Simulation summary

tetragonal ordered Zr0.5Ti0.5O2 [I4_1md], neutral Zr monovacancy, periodic cell with 36 atoms
functional: optB86b-vdW
remark: doubtful: the moment doesn't fit the electron count, so bands are partly filled on this k-mesh
total spin moment ms of the cell: 3.777 Bohr magnetons
highest spin moment of any atom: 0.768 Bohr magnetons

rhombohedral Na3LuCl6 (sodium lutetium chloride) [R-3], neutral Cl self-interstitial, periodic cell with 30 atoms
functional: AM05
total spin moment ms of the cell: 1 Bohr magnetons
highest spin moment of any atom: 0.350 Bohr magnetons